antiperovskite InLa3O, (111) facet | the study of adsorption in HSE06+D4 (starting from r²SCAN+rVV10's structures) | adsorption energy ΔE_O calculated with HSE06+D4 -3.65 eV